Computed values

crystal, theory, energy of the dominant peak in the electron energy-loss spectrum from time-dependent DFT [eV]
monoclinic bismuth iron molybdate, time-dependent r2SCAN, 20.8